DFT results

| compound | space group | theory | mean linear thermal expansion at 300 K by r2SCAN [10⁻⁶/K] | mean linear thermal expansion from 300 to 1000 K by r2SCAN [10⁻⁶/K] | mean Grüneisen parameter at 300 K by r2SCAN | thermal pressure coefficient at 300 K by r2SCAN [MPa/K] |
|---|---|---|---|---|---|---|
| KW₂O₆ | P4/mmm | r²SCAN, quasi-harmonic to first order | 4.7 | 5.9 | 1.34 | 3.33 |
| MgNi₃B₂ | P6₂22 | r²SCAN, quasi-harmonic to first order | 9.3 | 11.0 | 1.66 | 5.61 |